Computed values

We ran r²SCAN+D3(BJ) on Cd2AlNO2 in Cmc21 and found that its lowest optical phonon at the zone centre (negative if imaginary) is 71.53 cm⁻¹.
We ran SevenNet-0 (machine-learned potential) on Y2Pt4ZnIn3 in P-4m2 and found that its lowest optical phonon at the zone centre (negative if imaginary) is 24.58 cm⁻¹.
When CaCdAg4 in F-43m is calculated with DFT-PBEsol, the lowest optical phonon at the zone centre (negative if imaginary) is 43.60 cm⁻¹, the electron-phonon coupling constant λ is 0.402 and the electrons' mean free path at 300 K is 8.822 nm.
We ran MACE-MPA-0 (machine-learned potential) on HfFeIrIn in F-43m and found that its lowest optical phonon at the zone centre (negative if imaginary) is 131.9 cm⁻¹.
When Ti5MoRu4 in P4/mmm is calculated with DFT-PBEsol, the lowest optical phonon at the zone centre (negative if imaginary) is 64.66 cm⁻¹.
We ran SevenNet-0 (machine-learned potential) on TaV2C2 in R-3m and found that its lowest optical phonon at the zone centre (negative if imaginary) is 130.6 cm⁻¹.
When TaSe2 in R-3m (-2.25% strain applied along the [11-20] axis) is calculated with r²SCAN+D3(BJ), the lowest optical phonon at the zone centre (negative if imaginary) is 152.7 cm⁻¹.
When Pt8Al in I4/mmm is calculated with DFT-PBEsol, the lowest optical phonon at the zone centre (negative if imaginary) is 89.90 cm⁻¹.
We ran PBEsol+D3(BJ) on AlSb (+2% axial strain along [110] at fixed cross-section) and found that its lowest optical phonon at the zone centre (negative if imaginary) is 320.1 cm⁻¹.
We ran SOGGA on ZnSiN2 in I-42d and found that its lowest optical phonon at the zone centre (negative if imaginary) is 177.1 cm⁻¹, its mean electronic relative permittivity is 5.280, its long-wavelength refractive index (mean over directions) is 2.298 and its birefringence (extraordinary less ordinary index) is -0.030. In the lab, ZnSiN2 (Pna21) shows a refractive index of 2.205 (film, at 676.4 nm, along c, TE max guided mode, assumed to be n_z).
We ran DFT-HSE06 on Ti4C2PSe in P-6m2 and found that its lowest optical phonon at the zone centre (negative if imaginary) is 153.5 cm⁻¹.
When Al3PAsSb in Cm (at a pressure of 1.5 GPa) is calculated with DFT-r2SCAN, the lowest optical phonon at the zone centre (negative if imaginary) is 82.41 cm⁻¹, the mean lattice thermal conductivity at 300 K is 38.47 W/(m K) and the mean lattice thermal conductivity at 300 K with a single isotope of each element is 39.06 W/(m K).
We ran DFT (LDA) on ordered Sn0.25Si0.75 in Cm (+3% isotropic strain within the (001) plane) and found that its lowest optical phonon at the zone centre (negative if imaginary) is 64.89 cm⁻¹.
When YZn3Ru2 in Cmmm is calculated with DFT-r2SCAN, the lowest optical phonon at the zone centre (negative if imaginary) is 31.28 cm⁻¹.
When BiPS2I2 in Pm (fixed BiPSe2I2 cell) is calculated with PET-OMat-S+D3(BJ) (machine-learned potential), the lowest optical phonon at the zone centre (negative if imaginary) is -210.1 cm⁻¹.
We ran DFT-r2SCAN on Ba2SrSeO6 in Fm-3m and found that its lowest optical phonon at the zone centre (negative if imaginary) is 66.21 cm⁻¹, its mean lattice thermal conductivity at 300 K is 3.765 W/(m K) and its mean lattice thermal conductivity at 300 K with a single isotope of each element is 3.802 W/(m K).
We ran DFT-PBEsol on PbGe8C in R3m and found that its lowest optical phonon at the zone centre (negative if imaginary) is 27.92 cm⁻¹.
We ran rVV10 on Sn2Se3 in P-3m1 and found that its lowest optical phonon at the zone centre (negative if imaginary) is 37.06 cm⁻¹.
We ran rVV10 on HgO in P3221 (+0.8% uniaxial strain along [0001]) and found that its lowest optical phonon at the zone centre (negative if imaginary) is 36.68 cm⁻¹.
We ran DFT-r2SCAN on In2Ga2Al3P7 in R3m and found that its lowest optical phonon at the zone centre (negative if imaginary) is 41.18 cm⁻¹, its mean lattice thermal conductivity at 300 K is 33.06 W/(m K), its lattice thermal conductivity across the c axis at 300 K is 41.26 W/(m K) and its mean lattice thermal conductivity at 300 K with a single isotope of each element is 33.71 W/(m K).
When ordered AlP0.625Sb0.375 in Pm is calculated with MACE-MPA-0+D3(BJ) (machine-learned potential), the lowest optical phonon at the zone centre (negative if imaginary) is 48.21 cm⁻¹.
We ran DFT-PBEsol on AgAuZnGeTe4 in I-4 and found that its lowest optical phonon at the zone centre (negative if imaginary) is 23.62 cm⁻¹.
When TiMo2Ga9 in Fmmm (on the lattice of TiMo2Al9) is calculated with DFT-PBEsol, the lowest optical phonon at the zone centre (negative if imaginary) is 28.66 cm⁻¹.
We ran DFT-PBEsol on Ag2LaYSe4 in P2/m (fixed Na2LaYSe4 cell) and found that its lowest optical phonon at the zone centre (negative if imaginary) is -42.80 cm⁻¹, its mean electronic relative permittivity is 8.926 and its long-wavelength refractive index (mean over directions) is 2.988.